Simulation summary

Task: estimate the revTPSS result for tetragonal PbSrTi2O6 (P4/mmm).
Answer: unit cell volume (Z = 1) 122.3 Å³ and volume per atom 12.23 Å³

Task: estimate the PBEsol result for TbB12 (Fm-3m).
Answer: unit cell volume 411.9 Å³ and number of formula units Z 4

Task: estimate the PBEsol+D3(BJ) result for hexagonal SrZn5 (P6/mmm).
Answer: unit cell volume (Z = 1) 101.6 Å³

Task: estimate the r²SCAN+D4 result for Ac2CCl2 (R-3m).
Answer: unit cell volume (hexagonal axes, Z = 3) 429.3 Å³